Q: What does r2SCAN give for antiperovskite NTi₃Tl(1 0 0) surface?
A: The ΔE_H* (r2SCAN) is -0.808 eV.

Task: estimate the r2SCAN result for NNi₂Ti₆ [C2/m].
Answer: ΔE_H* (r2SCAN) -1.14 eV